{"formula": "rhombohedral Nb6Pt7", "sg": "R-3m, no. 166", "xc": "DFT (PBEsol)", "cell volume V (hexagonal axes) [Å³]": 638.0, "number of formula units Z": 3}
{"formula": "monoclinic HfTiSe3Te", "sg": "Cm, no. 8", "xc": "r2SCAN+rVV10", "unit cell volume (12 atoms) [Å³]": 301.9}
{"formula": "orthorhombic Y2TcRuSi2", "sg": "Pmn21, no. 31", "xc": "r2SCAN meta-GGA", "volume of the conventional unit cell (12 atoms) [Å³]": 216.8, "volume per atom [Å³]": 18.07}
{"formula": "WC-type molybdenum phosphide", "xc": "MACE-MPA-0 (machine-learned potential)", "cell volume [Å³]": 28.38, "number of atoms in the cell": 2}
{"formula": "rhombohedral Zr3TiN4", "sg": "R-3m, no. 166", "xc": "DFT (PBEsol)", "unit cell volume (hexagonal axes, 24 atoms) [Å³]": 268.7}
{"formula": "rhombohedral Ti2GaN", "sg": "R3m, no. 160", "xc": "r2SCAN meta-GGA", "cell volume (hexagonal axes, Z = 3) [Å³]": 154.9}
{"formula": "monoclinic Li3Ag2FeCl8", "sg": "C2/m, no. 12", "xc": "r2SCAN+U", "unit cell volume [Å³]": 584.1, "number of formula units Z": 2}
{"formula": "Ti2CoGa3", "sg": "P63/mmc", "xc": "r2SCAN meta-GGA", "volume of the conventional unit cell [Å³]": 172.3, "number of formula units Z": 2, "volume per atom [Å³]": 14.36}
{"formula": "trigonal MgCd4ZnS6", "sg": "P3m1, no. 156", "xc": "DFT (PBEsol)", "unit-cell volume [Å³]": 281.7, "number of formula units Z": 1, "volume per atom [Å³]": 23.48}
{"formula": "W", "sg": "Cccm", "xc": "PET-MAD-S 1.6 (machine-learned potential)", "unit-cell volume [Å³]": 195.1, "number of atoms in the cell": 12}
{"formula": "SnGeO4", "sg": "Cmmm", "xc": "PET-MAD-S 1.6+D3(BJ) (machine-learned potential)", "unit cell volume [Å³]": 127.3, "number of atoms in the cell": 12}
{"formula": "orthorhombic W2MoO9", "sg": "Cmmm, no. 65", "xc": "DFT (PBE)", "cell volume [Å³]": 364.1, "number of formula units Z": 2}
{"formula": "orthorhombic SrSn", "sg": "Cmcm, no. 63", "xc": "DFT (PBE)", "cell volume [Å³]": 282.5, "number of atoms in the cell": 8}
{"formula": "orthorhombic Ba2YTaF12", "sg": "C222, no. 21", "xc": "PET-OMat-S (machine-learned potential)", "cell volume V [Å³]": 513.9, "number of atoms in the cell": 32}
{"formula": "triclinic CoRhAgCu", "sg": "P1, no. 1", "xc": "MACE-MPA-0 (machine-learned potential)", "volume of the conventional unit cell [Å³]": 111.8, "number of atoms in the cell": 8}
{"formula": "Pb4N2HBr", "sg": "R-3m", "xc": "SevenNet-l3i5 (machine-learned potential)", "conventional cell volume (hexagonal axes) [Å³]": 509.7, "number of formula units Z": 3}
{"formula": "rhombohedral KNa2ScI6", "sg": "R3, no. 146", "xc": "r2SCAN+rVV10", "volume of the unit cell (hexagonal axes, Z = 3) [Å³]": 1160, "volume per atom [Å³]": 38.67}
{"formula": "RbLiCd3O4", "sg": "Cm", "xc": "DFT (PBEsol)", "volume of the conventional unit cell [Å³]": 275.3, "number of atoms in the cell": 18}
{"formula": "K2NbSbO6", "sg": "Fm-3m", "xc": "r2SCAN meta-GGA", "unit cell volume [Å³]": 503.6, "number of formula units Z": 4}
{"formula": "hexagonal CsAlSiO4", "sg": "P63, no. 173", "xc": "r2SCAN+rVV10", "conventional cell volume [Å³]": 223.7, "number of formula units Z": 2}
{"formula": "Sc5AlSb2", "sg": "I4/mcm", "xc": "r2SCAN meta-GGA", "volume of the conventional unit cell (Z = 4) [Å³]": 712.6, "volume per atom [Å³]": 22.27}
{"formula": "rhombohedral gallium fluoride", "xc": "PET-OMat (a learned potential that was trained on PBE), at its own relaxed structure and not DFT's", "volume of the unit cell (hexagonal axes) [Å³]": 299.0, "number of formula units Z": 6}
{"formula": "tetragonal Ti4RhPd", "sg": "P4/mmm, no. 123", "xc": "DFT (PBEsol)", "conventional cell volume (6 atoms) [Å³]": 91.18}
{"formula": "cubic barium stannate", "xc": "DFT (PBE)", "unit cell volume (Z = 1) [Å³]": 73.30}